Calculated properties

orthorhombic AgCa2Si3 (Fmmm) by DFT (r2SCAN) -> mean imaginary part of the interband dielectric function from 800 to 2500 nm 14
TiRh4Zn2In (P4/mmm) by DFT (r2SCAN) -> mean imaginary part of the interband dielectric function from 800 to 2500 nm 27
hexagonal Au2Hf3PtZn3 (P-62m) by DFT (r2SCAN) -> mean imaginary part of the interband dielectric function from 800 to 2500 nm 29
tetragonal PtRuTa2 (I4/mmm) by DFT (r2SCAN) -> mean imaginary part of the interband dielectric function from 800 to 2500 nm 35
ZrIr4Zn2Ga (P4/mmm) by DFT (r2SCAN) -> mean imaginary part of the interband dielectric function from 800 to 2500 nm 17
monoclinic Ge2RhY2 (C2/m) by DFT (r2SCAN) -> mean imaginary part of the interband dielectric function from 800 to 2500 nm 26
tetragonal FeGaTi2 (P4/mmm) by DFT (r2SCAN) -> mean imaginary part of the interband dielectric function from 800 to 2500 nm 35
monoclinic CaLaTe4Y2 (P2/m) by r2SCAN+rVV10 -> mean imaginary part of the interband dielectric function from 800 to 2500 nm 7.3
TiSi2-type titanium digermanide by DFT (r2SCAN) -> mean imaginary part of the interband dielectric function from 800 to 2500 nm 33
Sr2Ir2Si2B (C2/m) by DFT (r2SCAN) -> mean imaginary part of the interband dielectric function from 800 to 2500 nm 15
hexagonal C2STi4Zn (P-6m2) by DFT (r2SCAN) -> mean imaginary part of the interband dielectric function from 800 to 2500 nm 32
monoclinic AgPtSr (P21/c) by DFT (r2SCAN) -> mean imaginary part of the interband dielectric function from 800 to 2500 nm 26
monoclinic BaBiGePt2 (P21/m) by DFT (r2SCAN) -> mean imaginary part of the interband dielectric function from 800 to 2500 nm 29
monoclinic GeTe5Zr4 (C2/m) by r2SCAN+rVV10 -> mean imaginary part of the interband dielectric function from 800 to 2500 nm 14
orthorhombic LaPSi (Cmcm) by DFT (r2SCAN) -> mean imaginary part of the interband dielectric function from 800 to 2500 nm 4.6
CaNiPdAs2 (I-4m2) by DFT (r2SCAN) -> mean imaginary part of the interband dielectric function from 800 to 2500 nm 20